ordered HfAs<sub>0.5</sub>P<sub>0.5</sub> in R3m, No. 160 / DFT (r2SCAN) / mean Bader atomic volume of hafnium 14.0 Å3 / mean Bader atomic volume of arsenic 24.8 Å3 / mean Bader atomic volume of phosphorus 22.2 Å3
C10H14CrN2NaO8 in C2/c / r2SCAN+rVV10 / mean Bader atomic volume of sodium 9.5 Å3 / mean Bader atomic volume of chromium 7.8 Å3 / mean Bader atomic volume of carbon 6.8 Å3 / mean Bader atomic volume of oxygen 16.5 Å3 / mean Bader atomic volume of nitrogen 8.5 Å3 / mean Bader atomic volume of hydrogen 5.5 Å3
AgTaTe<sub>4</sub> in P-1, No. 2 / r2SCAN+rVV10 / mean Bader atomic volume of silver 21.3 Å3 / mean Bader atomic volume of tantalum 14.9 Å3 / mean Bader atomic volume of tellurium 30.7 Å3
Cu<sub>2</sub>ZnZr in F-43m, No. 216 / DFT (r2SCAN) / mean Bader atomic volume of zirconium 13.8 Å3 / mean Bader atomic volume of copper 14.8 Å3 / mean Bader atomic volume of zinc 15.0 Å3
Be<sub>2</sub>CuGaTe<sub>4</sub> in I-42m, No. 121 / r2SCAN+rVV10 / mean Bader atomic volume of copper 16.5 Å3 / mean Bader atomic volume of beryllium 3.2 Å3 / mean Bader atomic volume of gallium 17.4 Å3 / mean Bader atomic volume of tellurium 39.1 Å3
CaPd<sub>2</sub>Sb<sub>2</sub> in I4/mmm, No. 139 / DFT (r2SCAN) / mean Bader atomic volume of calcium 15.6 Å3 / mean Bader atomic volume of palladium 22.0 Å3 / mean Bader atomic volume of antimony 27.4 Å3
CoO<sub>8</sub>S<sub>2</sub> in C2/m, No. 12 / r2SCAN+U+rVV10 / mean Bader atomic volume of cobalt 7.2 Å3 / mean Bader atomic volume of sulfur 3.7 Å3 / mean Bader atomic volume of oxygen 14.8 Å3
Ti4NiIr in P4/mmm / DFT (r2SCAN) / mean Bader atomic volume of nickel 18.0 Å3 / mean Bader atomic volume of iridium 22.2 Å3